DFT results

La3Co3Bi (P21/m) by r2SCAN meta-GGA => formation energy per atom -0.3 eV per atom
C15H14O4 (P-1) by r2SCAN+rVV10 => per-atom electron population of the occupied C(2p) states 2.8, occupied C 2p band center relative to the valence band maximum -4.16 eV, per-atom electron population of the occupied H(1s) states 0.6, occupied H 1s band center relative to the valence band maximum -5.17 eV, per-atom electron population of the occupied O(2p) states 4.7, occupied O 2p band center relative to the valence band maximum -3.50 eV
orthorhombic LaScO3, point defect V_O, on the 4c site with fractional coordinates (0.47, 0.25, 0.6) by r2SCAN with HSE06 band edges (remark: further charges may be stable) => E(2+/+) - E_VBM 3.19 eV, E_CBM - E(2+/+) 2.66 eV, E(+/0) - E_VBM 4.15 eV, E_CBM - E(+/0) 1.70 eV
V5Si (Cmmm) by r2SCAN+SOC => DOS within ~0.2 eV of E_F 0.838 states/eV per atom